Computed values

According to BEEF-vdW, tetragonal SnZrO4 (I4_1/amd, no. 141) has a unit cell volume of 327.0 Å³ and a number of atoms in the cell of 24.

According to PBEsol, tetragonal ZnCd2MgS4 (I-4, no. 82) has a volume of the conventional unit cell of 363.2 Å³ and a number of formula units Z of 2.